First-principles data

## Ag2SnTe3 (Imm2)
DFT (r2SCAN) results
formation energy: -0.2 eV per atom

## LaRuF7 (P-1)
r2SCAN+rVV10 results
formation energy: -3.1 eV per atom

## KGaTe2 (C2/c)
r2SCAN+rVV10 results
formation energy: -0.8 eV per atom

## SbO2F (C2/c)
DFT (r2SCAN) results
formation energy: -1.7 eV per atom

## In4BAsP2Sb2 (Cm)
DFT (PBEsol) results
formation energy: 0.0 eV per atom

## Hf2Ta3Ir (P63/mmc)
DFT (r2SCAN) results
formation energy: -0.4 eV per atom

## LaPS (Pnma)
DFT (r2SCAN) results
formation energy: -1.9 eV per atom

## PbSi3C3Sn (Pm)
hybrid DFT (HSE06) results
formation energy: 0.6 eV per atom

## Y12AlSn3 (P4/mmm)
DFT (PBEsol) results
formation energy: -0.4 eV per atom

## LaY2In3Se6 (C2/m), C2/m order with 56% unlike pairs
DFT (r2SCAN) results
formation energy: -1.5 eV per atom

## potassium hexabromoosmate (C2/m)
r2SCAN+rVV10 results
formation energy: -1.0 eV per atom

## Sr3GaRhO6 (R-3c)
DFT (r2SCAN) results
formation energy: -2.4 eV per atom

## Tl4InSbCl12 (P4/mmm)
r2SCAN+rVV10 results
formation energy: -1.2 eV per atom

## LiNiTc2O8 (P-3m1)
r2SCAN+U results
formation energy: -1.6 eV per atom

## VCr3 (Fm-3m)
DFT (r2SCAN) results
formation energy: 0.0 eV per atom

## Y6C2TeSe3 (C2/m)
DFT (r2SCAN) results
formation energy: -1.5 eV per atom

## ferric titanate (C2)
r2SCAN+U results
formation energy: -2.2 eV per atom
measured: Fe2TiO5 (pseudobrookite, Cmcm): formation enthalpy -2.2717 eV/atom (298 K)

## Cu5PdNi2 (I4/mmm)
hybrid DFT (HSE06) results
formation energy: 0.0 eV per atom

## Li2CdHfF8 (I-4)
DFT (r2SCAN) results
formation energy: -3.4 eV per atom

## BaCoRhAs2 (I-4m2)
OFR2 results
remark: doubtful: it includes the strain energy of another functional's geometry
formation energy: -0.7 eV per atom

## Mn2Pd3S6 (Im-3m)
DFT (r2SCAN) results
formation energy: -0.6 eV per atom

## InAlSn3N4 (P1)
DFT (r2SCAN) results
formation energy: -0.3 eV per atom

## MgCu2-type SrAl2 (Fd-3m)
DFT (r2SCAN) results
formation energy: -0.3 eV per atom

## La2PtGa10 (I4/mmm)
MACE-MPA-0 (machine-learned potential) results
formation energy: -0.6 eV per atom

## Sc3AuSi3 (Pnma)
DFT (r2SCAN) results
formation energy: -0.8 eV per atom

## LaGa2P3 (Imm2)
r2SCAN+rVV10 results
formation energy: -0.8 eV per atom

## Rb11O5Br (C2/m)
r2SCAN+rVV10 results
formation energy: -1.2 eV per atom

## Cs5RbAu2Br4 (C2)
MACE-MPA-0 (machine-learned potential) results
formation energy: -1.4 eV per atom

## Er2SnS5 (Imm2)
DFT (r2SCAN) results
formation energy: -1.7 eV per atom

## CuMg5O6 (C2/m)
r2SCAN+U results
formation energy: -2.6 eV per atom

## PdZnInGa (Cm)
DFT (r2SCAN) results
formation energy: -0.3 eV per atom

## Pt2NiZn (Cmmm)
vdW-DF2 results
formation energy: -0.3 eV per atom